DFT results

| Formula | Symmetry | Method | Remark | Result |
|---|---|---|---|---|
| MgIn2Se4 | P-42m | DFT (PBEsol) | - | volume of the unit cell (7 atoms) 194.7 Å³ |
| Au3 Y1 | Pmmn | r2SCAN+D4 | - | cell volume (Z = 2) 156.8 Å³ |
| Ge1 H1 K1 Sn1 | P3m1 | HSE06 hybrid DFT | - | conventional cell volume (4 atoms) 102.4 Å³ |
| Cd1 Ge1 Li2 Se3 Te1 | Cm | DFT (PBEsol) | - | conventional cell volume 405.5 Å³; number of atoms in the cell 16 |
| Ge1 Zr1 | Cmcm | OFR2 | - | conventional cell volume (Z = 4) 147.8 Å³; volume per atom 18.47 Å³ |
| Ba2 Ca1 O6 Te1 | I4/m | PET-MAD-S 1.6 (machine-learned potential) | - | unit cell volume (20 atoms) 297.4 Å³; volume per atom 14.87 Å³ |
| As2 In5 N2 Sb1 | R3m | r2SCAN meta-GGA | - | cell volume (hexagonal axes, 30 atoms) 721.8 Å³ |
| B1 O2 Rb1 | R-3c | DFT (PBEsol) | - | volume of the conventional unit cell (hexagonal axes) 1152 Å³; number of formula units Z 18 |
| Nb | - | DFT (PBEsol) | - | volume of the conventional unit cell (2 atoms) 34.98 Å³ |
| C1 Hf2 Tl1 | P6₃/mmc | DFT (PBEsol) | - | cell volume V 139.1 Å³; number of atoms in the cell 8 |
| CsNaTe | P4/nmm | PET-MAD-S 1.6 (machine-learned potential) | - | conventional cell volume 240.7 Å³; number of atoms in the cell 6 |
| Cd1 K2 Pb1 | Cmcm | r2SCAN meta-GGA | - | unit cell volume (16 atoms) 618.9 Å³; volume per atom 38.68 Å³ |
| chalcopyrite GaAlP₂ | - | DFT (PBEsol) | - | cell volume 324.3 Å³; number of formula units Z 4 |
| Mn4N | Pm-3m | PW91 | doubtful | cell volume 52.33 Å³; number of formula units Z 1; volume per atom 10.47 Å³ |
| Co1 Mo1 Ta2 | Fm-3m | DFT (PBE) | - | cell volume V 251.5 Å³; number of formula units Z 4 |
| HfCu | P-6m2 | DFT (PBEsol) | - | cell volume V (Z = 1) 34.02 Å³; volume per atom 17.01 Å³ |
| MgGa2GeN4 | Pm | SevenNet-0 (machine-learned potential) | - | unit-cell volume 95.29 Å³; number of formula units Z 1; volume per atom 11.91 Å³ |
| Ti6In2CN | Fm-3m | N12 | - | volume of the conventional unit cell 578.4 Å³; number of atoms in the cell 40 |
| CuSCN | Pbca | revTPSS | - | volume of the unit cell 523.5 Å³; number of atoms in the cell 32 |
| Al1 Mn5 Ni6 | Immm | DFT (PBEsol) | - | unit cell volume (Z = 2) 281.9 Å³ |
| KScZr2O6 | P4/mmm | PET-OMat-S (machine-learned potential) | - | unit-cell volume (Z = 1) 137.5 Å³ |
| CaAl2As2 | R-3m | r2SCAN meta-GGA | - | cell volume V (hexagonal axes, 15 atoms) 349.4 Å³ |
| K1 Mo8 O32 Pb7 | P-4 | r2SCAN meta-GGA | - | unit-cell volume (Z = 1) 712.3 Å³ |
| Cu1 I3 O9 | P6₃ | r2SCAN+rVV10 | - | volume of the conventional unit cell 364.3 Å³; number of formula units Z 2 |